DFT results

Hf3GeO8 (No. 121) was studied in r2SCAN, of the electrons alone, at long wavelengths, where its refractive index anisotropy (Δn) equals 0.077 and its refractive index n equals 2.128.

Within r2SCANh, of the electrons alone, at long wavelengths, Li2Ta4O11 (R-3c) is found to have a refractive index anisotropy (Δn) of 0.049 and a refractive index n of 2.107.

Sr2AlSiBO7 (No. 4) was studied in r2SCAN, of the electrons alone, at long wavelengths, where its refractive index anisotropy (Δn) equals 0.013 and its refractive index n equals 1.694.

thortveitite-type Ca2As2O7 was studied in HSE06, of the electrons alone, at long wavelengths, where its refractive index anisotropy (Δn) equals 0.035 and its refractive index n equals 1.658.

Ga2AlN3 (No. 44) was studied in r2SCANh, of the electrons alone, at long wavelengths, where its refractive index anisotropy (Δn) equals 0.004 and its refractive index n equals 2.193.

Within PBE0, of the electrons alone, at long wavelengths, Zr3SiO8 (I-42m) is found to have a refractive index anisotropy (Δn) of 0.059 and a refractive index n of 2.080.

ZnBeO2 (No. 33) was studied in HSEsol, of the electrons alone, at long wavelengths, where its refractive index anisotropy (Δn) equals 0.028 and its refractive index n equals 1.842.

Within HSE06, on the structure from r2SCAN+U, of the electrons alone, at long wavelengths, Cu2MnTi2O8 (No. 5) is found to have a refractive index anisotropy (Δn) of 0.289 and a refractive index n of 2.305.

Nd2MgO4 (Pnma) was studied in r2SCAN, of the electrons alone, at long wavelengths, where its refractive index anisotropy (Δn) equals 0.117 and its refractive index n equals 2.038.

V3SbO10 (No. 85) was studied in r2SCAN, of the electrons alone, at long wavelengths, where its refractive index anisotropy (Δn) equals 0.273 and its refractive index n equals 2.513.

LiSiBO4 (I-4) was studied in HSE06, of the electrons alone, at long wavelengths, where its refractive index anisotropy (Δn) equals 0.009 and its refractive index n equals 1.600.